DFT results

## Cl9 K2 O2 Pr4 (space group P21/m)
r2SCAN+rVV10 shifted to the HSE06 gap results
static index of refraction (electronic only): 2.00
electronic dielectric constant: 3.99
optical constant n at 589 nm: 2.08
Δn (long-wavelength limit): 0.186
birefringence at 589 nm: 0.734
direct absorption onset at α = 1 μm⁻¹: 1.15 eV

## Al1 Ga1 S3 (space group C2/m)
r2SCAN+rVV10 shifted to the HSE06 gap results
static index of refraction (electronic only): 2.33
electronic dielectric constant: 5.45
optical constant n at 589 nm: 2.44
Δn (long-wavelength limit): 0.142
birefringence at 589 nm: 0.152
Abbe number V_d: 17